| Formula | Space group | Method | Remark | Total magnetic moment [μB/formula unit] |
|---|---|---|---|---|
| KAs | P212121 | r2SCAN+rVV10 | - | 0.00 |
| GdKO$_2$ | R$\bar{3}$m, No. 166 | DFT-r2SCAN | other calculations of this phase find no net moment | 7.0 |
| thallium magnesium trifluoride fluoroperovskite | - | r2SCAN+rVV10 | - | 0.00 |
| Rb2AuSb | Cmcm | HSEsol | - | 0.00 |
| Fe$_4$Pt$_3$Pd | P$\bar{1}$, No. 2 | DFT-r2SCAN | another spin order may be lower | 14.30 |
| TiTaB$_2$ | Amm2, No. 38 | DFT-r2SCAN | - | 0.00 |
| half-Heusler MgCuSb | F-43m | r2SCAN+rVV10 | - | 0.00 |
| silver bismuthate | Im$\bar{3}$, No. 204 | DFT-r2SCAN | - | 0.00 |
| Li$_3$Mn$_2$Cl$_8$ | P2/c, No. 13 | r2SCAN+U+rVV10 | the magnetic order is undecided | 0.00 |
| stannite Cu2MnSnSe4 | I-42m | DFT-r2SCAN | - | 0.00 |
| BaMn2Ge2 | I4/mmm | DFT-HSE06 | other calculations of this phase find no net moment | 7.80 |
| LiMnPO4 | Pnma | SCAN | not the ground state | 5.00 |
| KPd$_6$Se$_2$ | R$\bar{3}$m, No. 166 | DFT-r2SCAN | - | 0.00 |
| Fe$_3$Cl$_8$ | P$\bar{3}$m1, No. 164 | r2SCAN+rVV10 | the magnetic order is undecided | 0.00 |
| TiAu$_2$ | I4/mmm, No. 139 | vdW-DF3-opt2 | in its own antiferromagnetic order | 0.00 |
| Y3Pd4Ga7 | Immm | DFT-r2SCAN | - | 0.00 |